Calculated properties

- fcc PdH: r2SCAN0 volume of the unit cell (8 atoms) 67.76 Å³
- Sr2Ni2Ru2Si3Ge (C2): PET-OMat-S (machine-learned potential) conventional cell volume (20 atoms) 357.3 Å³, volume per atom 17.87 Å³
- VMnB4 (P6mm): r2SCAN unit cell volume 281.9 Å³, number of formula units Z 6
- Sc2Te3 (Fddd): r2SCAN conventional cell volume 2435 Å³, number of atoms in the cell 80
- Pb2ReO5 (P2/c): r2SCAN unit-cell volume (32 atoms) 460.2 Å³
- IrRu4Ag (P3m1): HSE06 unit cell volume 83.99 Å³, number of atoms in the cell 6, volume per atom 14.00 Å³
- BaAg2SnSe4 (I222): PET-OMat-S (machine-learned potential) unit cell volume (Z = 2) 472.3 Å³, volume per atom 29.52 Å³
- TaNbS8 (P422): PBEsol conventional cell volume 182.3 Å³, number of formula units Z 1
- Si2CGe (Pmn21): MACE-MPA-0 (machine-learned potential) (remark: doubtful: it relaxed to a cell whose proportions differ from the given one's by over 8%) cell volume V 117.4 Å³, number of atoms in the cell 8
- Sn3NO4F3 (R3): SevenNet-l3i5 (machine-learned potential) unit-cell volume (hexagonal axes, 33 atoms) 613.7 Å³, volume per atom 18.60 Å³
- Zn2InAl3Se8 (P1): r2SCAN+rVV10 unit cell volume 344.1 Å³, number of formula units Z 1
- Er9Fe10Ge10 (Immm): r2SCAN cell volume V (Z = 2) 1019 Å³